According to G₀W₀@r2SCAN, α-LiSiON has a quasi-particle gap from single-shot GW of 8.33 eV.